Simulation summary

- Cd5Te4Cl2 (P4_2/nmc): r²SCAN+rVV10, averaged at 300 K ⟨m_h*⟩ 0.78 m_0
- SrGa2P2 (P6_3/mmc): r²SCAN+rVV10, averaged at 300 K ⟨m_h*⟩ 0.18 m_0
- Y2CBr2 (R-3m): a calculation of effective masses (r²SCAN on HSE06+D3's structure, without spin-orbit coupling) ⟨m_h*⟩ 1.73 m_0, DOS effective mass of electrons m_de 2.49 m_0, smallest principal electron effective mass from r2SCAN 0.38 m_0, maximum directional electron effective mass 16.98 m_0, interband spacing to the next-higher band at the electron band edge 3.33 eV, hole density-of-states effective mass 5.27 m_0
- BaZrN2 (P4/nmm): r²SCAN, averaged at 300 K ⟨m_h*⟩ 0.60 m_0
- chalcopyrite CuAlS2: r²SCAN, averaged at 300 K ⟨m_h*⟩ 1.53 m_0; vs experimental value: hole mass = 1.1 m_e (single crystal, heavy holes, topmost valence band V1, from exciton translation mass 1.0-1.3, exciton reflectivity analysis)
- GaAsCl (P-3m1): r²SCAN+rVV10, averaged at 300 K ⟨m_h*⟩ 0.63 m_0
- LuSI (Pmmn): r²SCAN+D4, averaged at 300 K ⟨m_h*⟩ 0.59 m_0
- PtGeS3 (Pmma): a calculation of effective masses (r²SCAN on HSE06+D3's structure, without spin-orbit coupling) ⟨m_h*⟩ 0.59 m_0, DOS effective mass of electrons m_de 0.30 m_0, electron effective mass in the lightest direction 0.27 m_0, maximum directional electron effective mass 0.39 m_0, interband spacing to the next-higher band at the electron band edge 1.02 eV, hole density-of-states effective mass 0.67 m_0
- Ge3As2S3 (Pmn2_1): r²SCAN+rVV10, averaged at 300 K ⟨m_h*⟩ 0.26 m_0
- scheelite-type YAsO4 (I41/a): r²SCAN, averaged at 300 K ⟨m_h*⟩ 3.74 m_0
- ThTe2Br2 (C2/m): r²SCAN+rVV10, averaged at 300 K ⟨m_h*⟩ 0.68 m_0
- BaTeO3 (P-1): r²SCAN, averaged at 300 K ⟨m_h*⟩ 1.77 m_0
- SrCa2MgSi2 (Pmc2_1): r²SCAN+rVV10, averaged at 300 K ⟨m_h*⟩ 0.45 m_0
- Cu2HfBr6 (R-3): r²SCAN+rVV10, averaged at 300 K ⟨m_h*⟩ 2.72 m_0
- PbLaCuS3 (Pnma): r²SCAN+rVV10, averaged at 300 K ⟨m_h*⟩ 3.11 m_0
- GaHfS4Cl (Pmmn): r²SCAN+rVV10, averaged at 300 K ⟨m_h*⟩ 0.73 m_0
- cubic perovskite CsSnI3: r²SCAN, averaged at 300 K ⟨m_h*⟩ 0.054 m_0
- B2AsS (P-3m1): r²SCAN+rVV10, averaged at 300 K ⟨m_h*⟩ 0.70 m_0
- AgCdScI6 (P312): r²SCAN+rVV10, averaged at 300 K ⟨m_h*⟩ 0.82 m_0
- BeGeN2 (Cmmm): a calculation of effective masses (r²SCAN on HSE06's structure, without spin-orbit coupling) ⟨m_h*⟩ 0.89 m_0, DOS effective mass of electrons m_de 0.32 m_0, electron effective mass in the lightest direction 0.26 m_0, maximum directional electron effective mass 0.44 m_0, interband spacing to the next-higher band at the electron band edge 1.68 eV, hole density-of-states effective mass 1.66 m_0
- Tl2TiO3 (Cmcm): r²SCAN, averaged at 300 K ⟨m_h*⟩ 1.28 m_0
- CdCl2 (C2/m): r²SCAN+D4, averaged at 300 K ⟨m_h*⟩ 3.36 m_0
- alpha-HfNI: r²SCAN+D4, averaged at 300 K ⟨m_h*⟩ 0.44 m_0
- Li3As (P6_3/mmc): r²SCAN, averaged at 300 K ⟨m_h*⟩ 0.94 m_0